* NaZn2As2H in P3m1, trigonal: r²SCAN unit cell volume 111.1 Å³, number of formula units Z 1
* CsAgRu2O8 in R-3: r²SCAN unit cell volume (hexagonal axes) 636.1 Å³, number of formula units Z 3
* In2Ga5P6Sb in R3m, rhombohedral: r2SCANh unit cell volume (hexagonal axes) 958.3 Å³, number of atoms in the cell 42
* Fe3Pt in I4/mmm: MEAM (force field) unit cell volume (Z = 4) 201.4 Å³, volume per atom 12.59 Å³
* LiGa2TaO6 in R3: r²SCAN unit cell volume (hexagonal axes, 30 atoms) 303.3 Å³
* AgCu2AsSe4 in Fmm2, orthorhombic: r²SCAN unit cell volume (Z = 4) 728.4 Å³
* InCuS in R-3m, rhombohedral: r²SCAN unit cell volume (hexagonal axes, 36 atoms) 806.7 Å³
* YRu2BP in Cmcm, orthorhombic: PET-OMAD-S (machine-learned potential) unit cell volume 292.4 Å³, number of atoms in the cell 20
* α-GeTe in R3m, rhombohedral: mBEEF unit cell volume (hexagonal axes, Z = 3) 158.0 Å³, volume per atom 26.33 Å³
* Cd4S3 in R-3m, rhombohedral: GGA-PBEsol unit cell volume (hexagonal axes) 433.8 Å³, number of atoms in the cell 21
* C16H10S2 in P-1: r2SCAN+rVV10 unit cell volume 618.8 Å³, number of formula units Z 2
* K2GeCl6 in I4/m, tetragonal: r2SCAN+rVV10 unit cell volume 449.3 Å³, number of formula units Z 2, volume per atom 24.96 Å³
* ordered LiCdP0.5Sb0.5 in R3m, rhombohedral: PET-OMat-S (machine-learned potential) unit cell volume (hexagonal axes, 18 atoms) 401.7 Å³
* Ta2WCo5 in Pmmm: GGA-PBEsol unit cell volume 99.09 Å³, number of atoms in the cell 8
* ordered Al1.5Ga0.5S2Se in Cm, monoclinic: r2SCAN-L unit cell volume (20 atoms) 486.4 Å³
* LiMn3Pd2Sb3 in I-4m2, tetragonal: GGA-PBE unit cell volume (18 atoms) 359.5 Å³